Simulation summary

crystal	space group	method	result
Ag2CuAl3	P3m1	MACE-MPA-0 (machine-learned potential)	cell volume V 95.28 Å³; number of formula units Z 1
AgGaTe2	P-4m2	r2SCAN+rVV10	unit cell volume (Z = 1) 120.7 Å³
AgAu₅Cu₁₀	Immm	GAM	cell volume (Z = 2) 480.5 Å³
HfSi₂Ti₂Zr	Cm	r2SCAN+SOC	volume of the unit cell 207.2 Å³; number of formula units Z 2